When SnBiSb (#156) is calculated with r2SCAN+rVV10, the electric field gradient (EFG) Vzz at bismuth nuclei is -0.58 ×10²¹ V/m², the electric field gradient asymmetry η at the bismuth nucleus is 0.00, the magnitude of e²qQ/h at the Bi site is 5.88 MHz, the highest Bi NQR frequency is 0.980 MHz, the electric field gradient (EFG) Vzz at antimony nuclei is 1.86 ×10²¹ V/m² and the electric field gradient asymmetry η at the antimony nucleus is 0.00.
We ran r2SCAN+rVV10 on GaPoCl (#58) and found that its electric field gradient (EFG) Vzz at chlorine nuclei is 15.7 ×10²¹ V/m², its electric field gradient asymmetry η at the chlorine nucleus is 0.01, its magnitude of e²qQ/h at the Cl site is 31.0 MHz and its highest Cl NQR frequency is 15.5 MHz.
We ran r²SCAN on Cu12GeSi3 (P4/mmm) and found that its electric field gradient (EFG) Vzz at germanium nuclei is 1.18 ×10²¹ V/m², its electric field gradient asymmetry η at the germanium nucleus is 0.00, its magnitude of e²qQ/h at the Ge site is 5.59 MHz and its highest Ge NQR frequency is 0.932 MHz.
We ran r²SCAN on Sr2SmSbO6 (#14) and found that its electric field gradient (EFG) Vzz at strontium nuclei is -4.91 ×10²¹ V/m², its electric field gradient asymmetry η at the strontium nucleus is 0.23, its magnitude of e²qQ/h at the Sr site is 36.2 MHz, its highest Sr NQR frequency is 6.01 MHz, its electric field gradient (EFG) Vzz at antimony nuclei is 1.03 ×10²¹ V/m² and its electric field gradient asymmetry η at the antimony nucleus is 0.97.
When Fr2TaSCl5 (I4mm) is calculated with r2SCAN+rVV10, the electric field gradient (EFG) Vzz at sulfur nuclei is -5.90 ×10²¹ V/m², the electric field gradient asymmetry η at the sulfur nucleus is 0.00, the magnitude of e²qQ/h at the S site is 9.89 MHz and the highest S NQR frequency is 4.95 MHz.
When NaAgAs2O6 (#15) is calculated with r²SCAN, the electric field gradient (EFG) Vzz at sodium nuclei is 0.78 ×10²¹ V/m², the electric field gradient asymmetry η at the sodium nucleus is 0.89, the magnitude of e²qQ/h at the Na site is 1.96 MHz, the highest Na NQR frequency is 1.10 MHz, the electric field gradient (EFG) Vzz at silver nuclei is -9.82 ×10²¹ V/m² and the electric field gradient asymmetry η at the silver nucleus is 0.20.
We ran r2SCAN+U on NiS3O9 (#9) and found that its electric field gradient (EFG) Vzz at nickel nuclei is 5.93 ×10²¹ V/m², its electric field gradient asymmetry η at the nickel nucleus is 0.15, its magnitude of e²qQ/h at the Ni site is 23.2 MHz and its highest Ni NQR frequency is 11.7 MHz.
When La4CoO8 (#15) is calculated with r2SCAN+U, the electric field gradient (EFG) Vzz at cobalt nuclei is -5.52 ×10²¹ V/m², the electric field gradient asymmetry η at the cobalt nucleus is 0.01, the magnitude of e²qQ/h at the Co site is 56.0 MHz and the highest Co NQR frequency is 12.0 MHz.